MgMoTi2 [P4/mmm] | N12 | DOS within ~0.2 eV of EF 1.121 states/eV per atom | avg. Fermi velocity vF 2.482 10⁵ m/s | c11 200.3 GPa | c12 90.98 GPa | c13 67.46 GPa | c33 91.87 GPa